Computed values

| crystal | space group | system | theory | remark | result |
|---|---|---|---|---|---|
| Ge$_{3}$SiO$_{8}$ | No. 65 | +1.5% equibiaxial strain in (001) | PET-OMAD-S (machine-learned potential) | - | ΔE vs. the undeformed cell 4.608 meV per atom; average in-plane normal stress (+ tensile, − compressive) 5.244 GPa |
| delafossite copper gallium oxide | No. 166 | ε_[0001] = +3.6%, uniaxial | PET-OMat-S+D3(BJ) (machine-learned potential) | - | ΔE vs. the undeformed cell 17.69 meV per atom; uniaxial tensile stress (negative in compression) 14.04 GPa |
| rock-salt niobium carbide | - | +3% equibiaxial strain in (001) | MACE-MPA-0 (machine-learned potential) | - | ΔE vs. the undeformed cell 42.06 meV per atom; average in-plane normal stress (+ tensile, − compressive) 18.12 GPa |
| stannite-type Cu$_{2}$HgGeS$_{4}$ | - | +1.5% equibiaxial strain in (001) | r2SCAN meta-GGA | - | ΔE vs. the undeformed cell 2.268 meV per atom; average in-plane normal stress (+ tensile, − compressive) 1.207 GPa |
| KYS2 | R-3m | +1.5% biaxial strain in the (0001) plane, other dimensions held | PW91 | - | ΔE vs. the undeformed cell 3.931 meV per atom; average in-plane normal stress (+ tensile, − compressive) 1.641 GPa |
| rubidium azide (RbN$_{3}$) | No. 123 | -1.5% equibiaxial strain in (100) | PET-MAD-S 1.6 (machine-learned potential) | - | ΔE vs. the undeformed cell 1.407 meV per atom; average in-plane normal stress (+ tensile, − compressive) -0.830 GPa |
| HgZnS$_{2}$ | No. 8 | -0.75% equibiaxial strain in (010) | PBEsol+D3(BJ) | - | ΔE vs. the undeformed cell 0.632 meV per atom; average in-plane normal stress (+ tensile, − compressive) -0.611 GPa |
| β-lanthanum | - | (001) biaxial strain, ε$_{∥}$ = +2%, ε$_{⊥}$ = 0 | DFT (PBE) | doubtful | ΔE vs. the undeformed cell 4.499 meV per atom |
| GaBP2 | R3m | +1.5% uniaxial strain along [11-20] | PET-MAD-S 1.6 (machine-learned potential) | - | ΔE vs. the undeformed cell 1.905 meV per atom; uniaxial tensile stress (negative in compression) 2.647 GPa |
| Ag | Fm-3m | -0.75% biaxial strain in the (001) plane | SevenNet-l3i5 (machine-learned potential) | - | ΔE vs. the undeformed cell 0.456 meV per atom; average in-plane normal stress (+ tensile, − compressive) -0.552 GPa |
| HfNbO4 | I41/amd | +0.75% biaxial strain in the (100) plane | PET-OMAD-S (machine-learned potential) | - | ΔE vs. the undeformed cell 2.087 meV per atom; average in-plane normal stress (+ tensile, − compressive) 4.295 GPa |
| cubic lithium antimonide | - | ε_[111] = -0.75%, uniaxial | r2SCAN meta-GGA | - | ΔE vs. the undeformed cell 0.461 meV per atom; uniaxial tensile stress (negative in compression) -0.808 GPa |